Computed values

HSE06 predicts that a (010) slab of Sr3CaCu4O8 (Pmmm) (terminated by Sr3CaO4 over Cu4O4, from the bulk band edges) has an E_vac − E_CBM of 1.77 eV.
HSE06 gives a (101) slab of stannite CuZn2GaSe4 (terminated by half a layer of Cu over Se, from the bulk band edges) an E_vac − E_CBM of 4.01 eV.
HSE06 gives the (110) surface of PrB3O6 (C2/c) (ending in O over O and B, from the bulk band edges) (remark: 4f levels left out) an E_vac − E_CBM of 1.43 eV.
r2SCAN+rVV10 predicts that a (0001) slab of MoSeS (P-6m2) (terminated by S over Mo, from the bulk band edges) has an E_vac − E_CBM of 4.74 eV.
r2SCAN+U predicts that a (01-15) slab of delafossite AgFeO2 (R-3m) (terminated by half a layer of Ag over O, from the bulk band edges) has an E_vac − E_CBM of 3.44 eV.
r2SCAN+U gives a (001) slab of Ca2AlMoO6 (P2_1/c) (terminated by Ca2O2 over 2 O, from the bulk band edges) an E_vac − E_CBM of 2.02 eV.
HSE06 predicts that a (001) slab of HfTi2Pt4Sb4 (I-42m) (terminated by half a layer of Pt over Sb, from the bulk band edges) has an E_vac − E_CBM of 3.28 eV.
PBEsol predicts that a (10-10) slab of CdZn2S2Se (P6_3mc) (film 6.8 angstroms in thickness) has an E_vac − E_CBM of 4.01 eV.
HSE06 gives a (20-1) slab of Cu3In2GaSe6 (C2) (terminated by 3 Se over Cu3InGa2, from the bulk band edges) an E_vac − E_CBM of 4.66 eV.
TASK predicts that the (100) surface of InAl2NP2 (I-4m2) (7.5 Å film) has an E_vac − E_CBM of 3.28 eV.
r2SCAN gives a (001) slab of LaSi3N5 (P2_12_12_1) (terminated by N over LaSiN, from the bulk band edges) an E_vac − E_CBM of 1.52 eV.
r2SCAN gives a (001) slab of δ-Y2S3 (P2_1/m) (terminated by S over Y, from the bulk band edges) an E_vac − E_CBM of 3.61 eV.